- Cs2Pt3Po4 [Fmmm]: r2SCAN+rVV10 heat of formation -0.52 eV per atom
- GaAl2ScN4 [R-3m, No. 166]: PET-OMAD-S+D3(BJ) (machine-learned potential) heat of formation -1.34 eV per atom
- Lu4B2O9 [P21/c, No. 14]: HSE06 heat of formation -3.33 eV per atom
- ReCl3 [R32]: r2SCAN+rVV10 heat of formation -0.85 eV per atom [measured: ReCl3 (R-3m): formation enthalpy = -264 kJ/mol (298 K)]
- Au2CuKS2 [C2/c, No. 15]: r²SCAN heat of formation -0.54 eV per atom
- YCo2Ni [R-3m]: r²SCAN heat of formation -0.18 eV per atom
- CoKClF3 [P4bm, No. 100]: r2SCAN+rVV10 heat of formation -2.21 eV per atom
- LiFeN [Pmma]: r²SCAN heat of formation -0.20 eV per atom
- MgGeP2 [P41212]: r²SCAN heat of formation -0.33 eV per atom
- Cs2UO4 (cesium monouranate) [I4/mmm, No. 139]: r2SCAN+rVV10 heat of formation -2.89 eV per atom [measured: formation enthalpy = -1926.3 kJ/mol (298 K)]
- Th3Cs4O8 [C2/m, No. 12]: r²SCAN heat of formation -2.85 eV per atom
- WZrC2 [R-3m, No. 166]: r²SCAN heat of formation -0.47 eV per atom
- La2BrCl2 [C2/m]: r2SCAN+rVV10 heat of formation -2.14 eV per atom
- CuLi4Cl5 [Cmmm, No. 65]: r2SCAN+rVV10 heat of formation -1.79 eV per atom
- PbLa3Te4 [Pm-3m, No. 221]: rev-vdW-DF2 heat of formation -1.26 eV per atom
- Sc2Hf5Ir3 [P4/mbm]: r²SCAN heat of formation -0.70 eV per atom
- orthorhombic SZO [Pnma, No. 62]: r2SCAN+rVV10 heat of formation -3.65 eV per atom [measured: formation enthalpy = -1767.3 kJ/mol (298 K)]
- NiSi4P3 [Pmmn, No. 59], NSP calculation: r²SCAN heat of formation -0.20 eV per atom
- PbSnF6 [R-3]: optB86b-vdW heat of formation -2.55 eV per atom
- Fe2Na3S4 [Cm, No. 8]: r²SCAN heat of formation -0.99 eV per atom
- NbCsOBr4 [C2, No. 5]: r2SCAN+rVV10 heat of formation -1.73 eV per atom
- TiNbO2 [R-3m]: r²SCAN heat of formation -2.48 eV per atom
- WZnRa2O6 [Fm-3m, No. 225]: r²SCAN heat of formation -2.61 eV per atom
- ZnCS3 [R-3c, No. 167]: PBE+D3(BJ) (remark: doubtful: it includes the strain energy of another functional's geometry) heat of formation -0.09 eV per atom
- CrFeCs6S6 [Cm, No. 8]: r²SCAN heat of formation -1.23 eV per atom
- ZnMgGeSe4 [I-4, No. 82]: r2SCAN+rVV10 heat of formation -0.76 eV per atom
- MnPdF6 [P312]: r2SCAN+U heat of formation -2.09 eV per atom
- Ba2NBr [R-3m, No. 166]: r2SCAN+rVV10 heat of formation -1.50 eV per atom
- MgAl2Se4 [Fd-3m]: r²SCAN heat of formation -1.12 eV per atom
- Al3Li2O5 [P-3m1, No. 164]: r²SCAN heat of formation -2.90 eV per atom
- BeFe6B2 [I4/mcm, No. 140]: r²SCAN heat of formation -0.20 eV per atom
- VMnMgTe3 [P-6m2, No. 187]: r2SCAN+rVV10 heat of formation -0.72 eV per atom